DFT results

Q: What does HSEsol give for Mg$_4$GeSe$_5$ (space group I4/m)?
A: The volume of the conventional unit cell (Z = 2) is 408.8 Å³ and the volume per atom is 20.44 Å³.

Q: What does PET-OMAD-S (machine-learned potential) give for KNa2Au3C6 (space group C2/m)?
A: The cell volume is 476.6 Å³ and the number of atoms in the cell is 24.

Task: estimate the r²SCAN result for CuKTe (space group P$\bar{6}$m2).
Answer: unit cell volume 86.43 Å³ and number of atoms in the cell 3

Task: estimate the r²SCAN result for U$_2$Li$_3$NaSe$_6$ (space group C2/m).
Answer: volume of the unit cell (24 atoms) 569.3 Å³ and volume per atom 23.72 Å³